| Compound | Space group | System | Functional | Bulk modulus B0 [GPa] | lab value |
|---|---|---|---|---|---|
| VCrB3 | Cmcm | no spin | r2SCAN meta-GGA | 307 | - |
| rhombohedral NiMnF6 | No. 148 | - | r²SCAN+U | 40 | - |
| cubic LaPd4Sb12 | No. 204 | - | r2SCAN meta-GGA | 77 | - |
| orthorhombic CuGaSnS4 | No. 74 | - | r2SCAN meta-GGA | 85 | - |
| tetragonal ordered PbZr0.5Hf0.5O3 | No. 123 | - | SevenNet-l3i5 (machine-learned potential) | 159 | - |
| tetragonal Ni2ZnSe | No. 139 | - | r2SCAN meta-GGA | 139 | - |
| orthorhombic ZrScCo4Si4 | No. 65 | - | PET-OMAD-S (machine-learned potential) | 173 | - |
| cubic ZrPtGe | No. 216 | +2% biaxial strain parallel to (111) | DFT (PBEsol) | 142 | - |
| rock-salt CaO | Fm-3m | - | DFT (PBEsol) | 116 | bulk modulus = 114 GPa (rocksalt, adiabatic) |
| tetragonal InGa2PAs2 | No. 119 | - | PET-OMat-S (machine-learned potential) | 60 | - |
| full-Heusler LuPd2Sn | - | - | PET-OMAD-S (machine-learned potential) | 120 | - |
| rhombohedral NaU3O8 | No. 148 | - | r²SCAN+U | 119 | - |
| B2AlP2As | P3m1 | - | DFT (PBEsol) | 108 | - |
| B1 calcium selenide | - | at a pressure of 1 GPa | PET-OMAD-S (machine-learned potential) | 52 | CaSe (Fm-3m) at ambient pressure: bulk modulus = 52 GPa (298 K, isothermal) |
| hexagonal Eu2BeGe3 | No. 191 | - | r2SCAN meta-GGA | 65 | - |
| rhombohedral AgAl6 | No. 148 | - | EAM (force field) | 89 | - |